Computed values

Formula  Space group  Method  Remark  Bulk over shear modulus  Longitudinal sound speed [km/s]  Transverse sound speed [km/s]  Mean sound speed [km/s]  Debye temperature [K]  Minimum lattice thermal conductivity [W/(m K)]
RhCu2Ba2F12  P-1, no. 2  r2SCAN  -  2.46  4.30  2.21  2.47  310  0.86
IrLa2Si3  Fmmm, no. 69  r2SCAN  metallic, and in good metals electrons carry most of the heat  1.71  5.10  2.93  3.25  346  0.78
GaCuTeSe  I2_12_12_1, no. 24  r²SCAN+rVV10  -  2.18  4.21  2.25  2.51  258  0.58
IrCr5  P4/mmm, no. 123  r2SCAN  metallic, and in good metals electrons carry most of the heat  1.13  5.36  3.42  3.76  474  1.2
elpasolite AlLiNa2H6  -  r2SCAN  -  1.18  7.31  4.61  5.07  708  2.0
Ir6Mg2B  Fm-3m, no. 225  r2SCAN  metallic, and in good metals electrons carry most of the heat  2.33  4.98  2.60  2.91  360  0.98
C9H10NO9Sm  P-1, no. 2  r²SCAN+rVV10  -  1.62  3.78  2.20  2.44  337  0.98
Ba4MgIn2  R-3m  r2SCAN  metallic, and in good metals electrons carry most of the heat  1.79  2.67  1.51  1.68  141  0.25
Ba3CrS5  P63/mcm  r²SCAN+rVV10  metallic, and in good metals electrons carry most of the heat  1.75  4.29  2.44  2.72  279  0.61
Ga2Pd3Sc  P6_3/mmc, no. 194  r2SCAN  metallic, and in good metals electrons carry most of the heat  2.61  4.90  2.47  2.77  328  0.87
CrTiSe4  P2/m  r²SCAN+rVV10  metallic, and in good metals electrons carry most of the heat  2.34  3.30  1.72  1.92  205  0.48
barium hexafluoronickelate(IV)  R-3m, no. 166  r²SCAN+U  -  2.33  4.40  2.30  2.57  322  0.88
LaYPd4Si4  P4/mmm  r2SCAN  metallic, and in good metals electrons carry most of the heat  2.30  5.43  2.85  3.19  365  0.91
In2IrLa5  Pbam, no. 55  r2SCAN  metallic, and in good metals electrons carry most of the heat  2.80  3.03  1.49  1.68  156  0.33
Ga4Ir5Sr2  Fmmm, no. 69  r2SCAN  metallic, and in good metals electrons carry most of the heat  2.33  4.22  2.20  2.47  275  0.67
CdZn3Te4  P-43m  r²SCAN+rVV10  -  2.35  3.68  1.92  2.14  206  0.44
SnZn5Y6  Immm, no. 71  r2SCAN  metallic, and in good metals electrons carry most of the heat  1.71  4.48  2.57  2.85  297  0.66
GaCu2LaSi  I4mm, no. 107  r2SCAN  metallic, and in good metals electrons carry most of the heat  1.74  5.15  2.94  3.27  373  0.90
KNiH9C2O10  P-1  r²SCAN+U  -  2.07  5.24  2.84  3.17  455  1.4
AlMn6Si  P4/mmm, no. 123  r2SCAN  metallic, and in good metals electrons carry most of the heat  1.44  6.20  3.72  4.12  526  1.4
AuBa8As5  I-4, no. 82  r²SCAN+rVV10  -  1.69  3.21  1.85  2.05  187  0.36
Ru2BaSi2  Fddd, no. 70  r2SCAN  metallic, and in good metals electrons carry most of the heat  2.35  5.30  2.76  3.09  337  0.81
Cu3Sr2O5  Cmmm, no. 65  r2SCAN  -  1.99  5.86  3.21  3.58  452  1.2
LiBa2AlC4N8  P2_12_12_1, no. 19  r2SCAN  -  2.33  4.76  2.49  2.78  335  0.89
NbHf4ScSi4  P4/m, no. 83  r2SCAN  metallic, and in good metals electrons carry most of the heat  1.46  5.60  3.35  3.71  423  1.0
ZnAuCuTi  F-43m, no. 216  r2SCAN  metallic, and in good metals electrons carry most of the heat  5.29  4.19  1.63  1.85  225  0.69
Rh2MnMg  P4/mmm, no. 123  r2SCAN  metallic, and in good metals electrons carry most of the heat  1.93  5.55  3.07  3.42  421  1.1
C4H12ORe  C2/c  r²SCAN+rVV10  -  1.46  2.80  1.68  1.85  270  0.82
Ba3SrRu2O9  C2/c  r2SCAN  -  2.99  4.78  2.30  2.58  308  0.84
NbLa5N6  C2/m, no. 12  r2SCAN  metallic, and in good metals electrons carry most of the heat  1.89  5.83  3.25  3.62  423  1.1
AlNiTa  Amm2, no. 38  r2SCAN  metallic, and in good metals electrons carry most of the heat  1.67  5.70  3.29  3.65  452  1.2
Zr2HfSi2  P4/mbm, no. 127  r2SCAN  metallic, and in good metals electrons carry most of the heat  1.42  6.06  3.65  4.04  455  1.1